Calculated properties

Compound, Symmetry, Functional, Result
Hf3FeRh2, P4/mmm, DFT (r2SCAN), unit cell volume 100.6 Å³; number of atoms in the cell 6
Fr2LiIr(CN)6, Fm-3m, DFT (r2SCAN), unit cell volume 1242 Å³; number of atoms in the cell 64
LaFe2CoSi2, P6/mmm, DFT (PBE), unit cell volume (18 atoms) 264.2 Å³
Mn3B, I-42m, DFT (PBEsol), unit cell volume (32 atoms) 289.1 Å³